Calculated properties

| Compound | Space group | Case | Theory | Remark | Result |
|---|---|---|---|---|---|
| K<sub>2</sub>PuO<sub>3</sub> | C2/m, No. 12 | - | r²SCAN+U | - | distance to the convex hull 0.0 meV atom⁻¹; density ρ 5.93 g/cc |
| PdSnS | Pca2<sub>1</sub>, No. 29 | - | DFT-r2SCAN | - | ΔE<sub>f</sub> -0.54 eV/atom |
| Sr<sub>3</sub>B<sub>6</sub>O<sub>11</sub>F<sub>2</sub> | P2<sub>1</sub>, No. 4 | - | DFT-r2SCAN | signs depend on the cell's orientation | piezoelectric modulus d<sub>14</sub> 2.9 pC/N; piezoelectric modulus d<sub>16</sub> -4.1 pC/N; piezoelectric modulus d<sub>21</sub> 1.8 pC/N; piezoelectric modulus d<sub>22</sub> 0.4 pC/N; piezoelectric modulus d<sub>23</sub> -3.4 pC/N; piezoelectric modulus d<sub>25</sub> -0.1 pC/N |
| low-cristobalite AlPO<sub>4</sub> | C222<sub>1</sub>, No. 20 | valence-band holes | r²SCAN + spin-orbit coupling | - | thermopower at 600 K for a doping level of 1e+18 cm⁻³ 784 μV K⁻¹; thermopower at 600 K for a doping level of 1e+19 cm⁻³ 586 μV K⁻¹; thermopower at 600 K for a doping level of 1e+20 cm⁻³ 390 μV K⁻¹; thermopower at 600 K for a doping level of 1e+21 cm⁻³ 212 μV K⁻¹ |
| Ca2Co2SiN | Immm | -1.5% biaxial strain in the (010) plane | DFT-PBEsol | - | average volume per atom 15.8 Å³ per atom |
| glassy TiO (atomic ratio Ti:O = 33.3:66.7) | - | interstitial Cl, ⟨…⟩ over sites | DFT-HSE06 | this method missed its lab check; a learned potential made the glass | ε<sub>vert</sub>(0→+1) − E<sub>VBM</sub> 0.20 eV; E<sub>CBM</sub> − ε<sub>vert</sub>(0→+1) 4.04 eV; ε<sub>vert</sub>(0→-1) − E<sub>VBM</sub> 3.12 eV; E<sub>CBM</sub> − ε<sub>vert</sub>(0→-1) 1.12 eV |
| Ga<sub>2</sub>SnVO<sub>4</sub> | P1, No. 1 | - | r²SCAN+U+rVV10 | - | average volume per atom 12.7 Å³ per atom |
| Y<sub>6</sub>IrS<sub>4</sub> | Cmcm, No. 63 | - | DFT-r2SCAN | - | calculated band gap with SOC 0.00 eV |